Calculated properties

langasite-type Ca3Al3NbSi2O14 was studied in r2SCAN meta-GGA, where its rate of change of the top mode's frequency with pressure equals 3.6 cm-1/GPa, its γ_i of the highest-frequency mode equals 0.40, its minimum of −∂ln ω_i/∂ln V over modes with ω_i ≥ 50 cm-1 equals -2.7 and its volumetric elastic modulus equals 111 GPa.

Within r2SCAN meta-GGA, TiGeSi [Cmcm, orthorhombic] is found to have a rate of change of the top mode's frequency with pressure of 3.9 cm-1/GPa, a γ_i of the highest-frequency mode of 1.37, a minimum of −∂ln ω_i/∂ln V over modes with ω_i ≥ 50 cm-1 of 1.08 and a volumetric elastic modulus of 119 GPa.